* rhombohedral NbRb3Se3Te in R3m: r²SCAN lattice parameter a 11.30 Å, lattice constant c 8.230 Å, volumetric mass density 3.907 g/cc, average nearest-neighbour interatomic distance 2.836 Å, mean Rb–neighbor distance (13 nearest neighbors) 3.981 Å